formula & space group & method & result \\
\hline
In2Hf2N & R-3m, no. 166 & rev-vdW-DF2 & conventional cell volume (hexagonal axes) 280.1 Å³; number of formula units Z 3 \\
Ti2Al & P63/mmc & DFT (r2SCAN) & unit-cell volume (Z = 2) 98.73 Å³ \\
Bi2Ag4O5 & Pnna, no. 52 & DFT (r2SCAN) & volume of the unit cell (44 atoms) 727.8 Å³ \\
InMg3 & P6_3/mmc, no. 194 & SevenNet-0 (machine-learned potential) & unit cell volume (8 atoms) 182.8 Å³ \\
BiSb3S4Br4 & P1, no. 1 & HSE06+D3(BJ) & cell volume (12 atoms) 308.3 Å³; volume per atom 25.69 Å³ \\
GaAl2Cu3S6 & C2/m, no. 12 & hybrid DFT (HSE06) & unit cell volume 453.8 Å³; number of formula units Z 2; volume per atom 18.91 Å³ \\
Ga2Cu4Ti3 & P-62m, no. 189 & DFT-PBEsol & unit cell volume (9 atoms) 124.9 Å³ \\
CdMgSi2P4 & I-4, no. 82 & r2SCAN+rVV10 & cell volume V 334.1 Å³; number of atoms in the cell 16 \\
PrGeSi & I4_1md, no. 109 & DFT (r2SCAN) & volume of the unit cell (Z = 4) 268.0 Å³ \\
Pb4CdSeTe4 & Imm2, no. 44 & DFT (r2SCAN) & cell volume V (Z = 2) 672.1 Å³; volume per atom 33.60 Å³ \\
Pb2ScNbO6 & P4/mmm & PBEsol+U & unit cell volume 132.9 Å³; number of formula units Z 1 \\
K2SH2Se & Pm, no. 6 & hybrid DFT (HSE06) & unit cell volume (Z = 1) 151.3 Å³ \\